Computed values

r²SCAN run on (0001) trigonal BaMgAu2Zn2 surface (P-3m1, #164), outermost layer a half-occupied layer of Ba, subsurface AuZn finished: work function φ = 1.75 eV
r²SCAN run on (110) cubic ordered W0.875Mo0.125 surface (Im-3m, #229), outermost layer W3Mo, subsurface 4 W finished: work function φ = 4.79 eV